First-principles data

Crystal, Symmetry, Method, F_vib(50 K) [meV atom⁻¹], F_vib(100 K) [meV atom⁻¹], F_vib(200 K) [meV atom⁻¹], F_vib(298 K) [meV atom⁻¹], F_vib(600 K) [meV atom⁻¹], F_vib(1000 K) [meV atom⁻¹]
cubic MgTiIrGa, "F-43m, #216", DFT (r2SCAN), 35, 31, 13, -16, -146, -377